First-principles data

According to DFT-r2SCAN, LaPt6B2 in R-3m has a cell volume V (hexagonal axes) of 425.8 Å³, a number of atoms in the cell of 27 and a volume per atom of 15.77 Å³.
At the DFT-PBEsol level, Mg4NiRhCo2Sb4 in I222 shows a cell volume V (Z = 2) of 437.5 Å³.